Within r2SCAN meta-GGA, Hf2TaAu (space group P4/mmm) is found to have an interband part of Im ε(ω) at a photon energy of 3 eV of 12 and an interband part of Im ε(ω) at a photon energy of 5 eV of 10.
monoclinic GeP4 (space group P2_1/c) was studied in r2SCAN meta-GGA, where its interband part of Im ε(ω) at a photon energy of 0.5 eV equals 21, its interband part of Im ε(ω) at a photon energy of 0.75 eV equals 17, its interband part of Im ε(ω) at a photon energy of 1 eV equals 18, its interband part of Im ε(ω) at a photon energy of 1.25 eV equals 18, its interband part of Im ε(ω) at a photon energy of 1.5 eV equals 18 and its interband part of Im ε(ω) at a photon energy of 2 eV equals 22.
tetragonal Sr2ScIr4Ge3 (space group P-4m2) was studied in r2SCAN meta-GGA, where its interband part of Im ε(ω) at a photon energy of 0.5 eV equals 42, its interband part of Im ε(ω) at a photon energy of 0.75 eV equals 28, its interband part of Im ε(ω) at a photon energy of 1 eV equals 18, its interband part of Im ε(ω) at a photon energy of 1.25 eV equals 21, its interband part of Im ε(ω) at a photon energy of 1.5 eV equals 19 and its interband part of Im ε(ω) at a photon energy of 2 eV equals 14.
tetragonal CeRh2B2C (space group I4/mmm) was studied in r2SCAN meta-GGA, where its interband part of Im ε(ω) at a photon energy of 3 eV equals 14 and its interband part of Im ε(ω) at a photon energy of 5 eV equals 6.7.
Within r2SCAN meta-GGA, tetragonal Y5Sc4Ir4 (space group I4/m) is found to have an interband part of Im ε(ω) at a photon energy of 0.5 eV of 68, an interband part of Im ε(ω) at a photon energy of 0.75 eV of 44, an interband part of Im ε(ω) at a photon energy of 1 eV of 28, an interband part of Im ε(ω) at a photon energy of 1.25 eV of 24, an interband part of Im ε(ω) at a photon energy of 1.5 eV of 22 and an interband part of Im ε(ω) at a photon energy of 2 eV of 15.
Within r2SCAN meta-GGA, L12 U3Si is found to have an interband part of Im ε(ω) at a photon energy of 0.5 eV of 136, an interband part of Im ε(ω) at a photon energy of 0.75 eV of 84, an interband part of Im ε(ω) at a photon energy of 1 eV of 79, an interband part of Im ε(ω) at a photon energy of 1.25 eV of 71, an interband part of Im ε(ω) at a photon energy of 1.5 eV of 51 and an interband part of Im ε(ω) at a photon energy of 2 eV of 32.
Within r2SCAN meta-GGA, La2Pd4AuSi3 (space group P-4m2) is found to have an interband part of Im ε(ω) at a photon energy of 3 eV of 7.5 and an interband part of Im ε(ω) at a photon energy of 5 eV of 7.0.
orthorhombic La2Pt9Al (space group Cmmm) was studied in r2SCAN meta-GGA, where its interband part of Im ε(ω) at a photon energy of 3 eV equals 14 and its interband part of Im ε(ω) at a photon energy of 5 eV equals 7.0.
tetragonal LaNbPO (space group P4/nmm) was studied in r2SCAN meta-GGA, where its interband part of Im ε(ω) at a photon energy of 0.5 eV equals 7.4, its interband part of Im ε(ω) at a photon energy of 0.75 eV equals 3.4, its interband part of Im ε(ω) at a photon energy of 1 eV equals 5.8, its interband part of Im ε(ω) at a photon energy of 1.25 eV equals 7.0, its interband part of Im ε(ω) at a photon energy of 1.5 eV equals 6.1 and its interband part of Im ε(ω) at a photon energy of 2 eV equals 5.7.
trigonal SrLaPd2Sb2 (space group P-3m1) was studied in r2SCAN+rVV10, where its interband part of Im ε(ω) at a photon energy of 3 eV equals 9.1 and its interband part of Im ε(ω) at a photon energy of 5 eV equals 6.9.
orthorhombic Sr3AuZn (space group Pmmn) was studied in r2SCAN meta-GGA, where its interband part of Im ε(ω) at a photon energy of 3 eV equals 3.6 and its interband part of Im ε(ω) at a photon energy of 5 eV equals 2.9.
Mg8AgSn2 (space group C2/m) was studied in r2SCAN meta-GGA, where its interband part of Im ε(ω) at a photon energy of 3 eV equals 12 and its interband part of Im ε(ω) at a photon energy of 5 eV equals 1.9.
orthorhombic MoRhP (space group Pnma) was studied in r2SCAN meta-GGA, where its interband part of Im ε(ω) at a photon energy of 3 eV equals 20 and its interband part of Im ε(ω) at a photon energy of 5 eV equals 12.
orthorhombic ZrNb2B4 (space group Immm) was studied in r2SCAN meta-GGA, where its interband part of Im ε(ω) at a photon energy of 3 eV equals 17 and its interband part of Im ε(ω) at a photon energy of 5 eV equals 11.
Within r2SCAN meta-GGA, tetragonal GeAs is found to have an interband part of Im ε(ω) at a photon energy of 0.5 eV of 0.00, an interband part of Im ε(ω) at a photon energy of 0.75 eV of 0.00, an interband part of Im ε(ω) at a photon energy of 1 eV of 1.0, an interband part of Im ε(ω) at a photon energy of 1.25 eV of 17, an interband part of Im ε(ω) at a photon energy of 1.5 eV of 17 and an interband part of Im ε(ω) at a photon energy of 2 eV of 22.
Within r2SCAN meta-GGA, tetragonal HfRh4Zn2Ge (space group P4/mmm) is found to have an interband part of Im ε(ω) at a photon energy of 0.5 eV of 18, an interband part of Im ε(ω) at a photon energy of 0.75 eV of 45, an interband part of Im ε(ω) at a photon energy of 1 eV of 24, an interband part of Im ε(ω) at a photon energy of 1.25 eV of 24, an interband part of Im ε(ω) at a photon energy of 1.5 eV of 24 and an interband part of Im ε(ω) at a photon energy of 2 eV of 19.